Computed values

r²SCAN with HSE06 band edges run on MgZn2Se3 (space group Cc, no. 9), Fe(Mg) center finished: zero-phonon line for electron capture in charge state +1 = 1.83 eV, d_FC (electron capture, initial charge state +1) = 0.26 eV, mean phonon energy E_ph for capture of an electron by the +1 charge state = 24 meV, lower bound on the HR factor for electron capture at charge +1 = 10.6, classical NMP barrier (e⁻ capture, initial charge state +1) = 2.41 eV, PL band maximum ħω_max for radiative capture of a CBM electron in charge state +1 = 1.57 eV